DFT results

At the r2SCAN meta-GGA level, the (10-10) facet of Al$_3$AuCa$_3$Si$_2$ in P-62m (Ca termination above Si) shows a surface energy of 1.10 J/m2. At the HSE06+SOC level, positive charge carriers (holes) in chalcopyrite CdGeP$_2$ in I-42d shows a maximum PF/τ at room temperature of 11 ×10¹⁰ W/(m K² s), a maximum PF/τ at 600 K of 36 ×10¹⁰ W/(m K² s) and a maximum PF/τ at 900 K of 63 ×10¹⁰ W/(m K² s).